tetragonal V3Al (No. 123) / optB88-vdW / volume of the unit cell: 56.20 Å³ / number of formula units Z: 1
wurtz-stannite Li2CdGeS4 / PBEsol / cell volume V (Z = 2): 337.7 Å³ / volume per atom: 21.11 Å³
cubic ScPdCu4 (No. 216) / r²SCAN / volume of the conventional unit cell: 321.8 Å³ / number of formula units Z: 4
Al5P3AsSb (R3m) / MACE-MPA-0 (machine-learned potential) / volume of the conventional unit cell (hexagonal axes): 681.3 Å³ / number of formula units Z: 3
Pd4SiGe3 (Pm) / PET-OMat-S (machine-learned potential) / unit cell volume: 129.9 Å³ / number of atoms in the cell: 8
B3P2Bi (P3m1) / HISS / conventional cell volume: 169.2 Å³ / number of formula units Z: 2
SrLa2SnO6 (P21/c) / r²SCAN / cell volume (Z = 2): 313.4 Å³
orthorhombic NaLiCuF4 (No. 74) / r2SCAN+U / unit cell volume: 313.0 Å³ / number of atoms in the cell: 28
cubic MnPd3N (No. 221) / r²SCAN / unit cell volume: 70.05 Å³ / number of formula units Z: 1 / volume per atom: 14.01 Å³
orthorhombic C2Cl4N3Bi (No. 63) / r2SCAN+D3(BJ) / unit cell volume (Z = 4): 815.1 Å³
DyAu3Ga2 (P6/mmm) / r²SCAN / volume of the conventional unit cell (6 atoms): 117.9 Å³
Cr2O3 (R-3c) / CHGNet 0.3.0 (machine-learned potential) / unit cell volume (hexagonal axes): 308.6 Å³ / number of formula units Z: 6
rhombohedral Nb4W2CoCu (No. 166) / r²SCAN / cell volume V (hexagonal axes, Z = 3): 384.4 Å³
Y3MnO (P4/mbm) / PBEsol / unit cell volume: 201.0 Å³ / number of formula units Z: 2 / volume per atom: 20.10 Å³
CsAsP2O8 (P-3) / r²SCAN / unit cell volume: 174.8 Å³ / number of atoms in the cell: 12
Ga7AlSe20 (Cm) / rev-vdW-DF2 / volume of the conventional unit cell (56 atoms): 1397 Å³
cubic Na2TlSb (No. 225) / r2SCAN+rVV10 / cell volume V (Z = 4): 419.7 Å³
cubic ZrAuCuIn (No. 216) / BEEF-vdW / cell volume: 299.7 Å³ / number of atoms in the cell: 16 / volume per atom: 18.73 Å³
ZnCd3Te4 (I-42m) / PET-OMAD-S (machine-learned potential) / volume of the conventional unit cell: 521.0 Å³ / number of formula units Z: 2
tetragonal LaY9Sc2 (No. 123) / r²SCAN / conventional cell volume (12 atoms): 388.8 Å³ / volume per atom: 32.40 Å³
TiTa2VC4 (R3m) / r²SCAN / volume of the conventional unit cell (hexagonal axes, 24 atoms): 249.3 Å³
hexagonal Ag2PbSiO4 (No. 187) / r²SCAN / unit-cell volume: 123.7 Å³ / number of formula units Z: 1
K2CuNbS4 (Fddd) / r2SCAN+rVV10 / cell volume: 1635 Å³ / number of atoms in the cell: 64
tetragonal ordered Mg0.5Hg0.5Se (No. 115) / PBE / unit cell volume (4 atoms): 117.0 Å³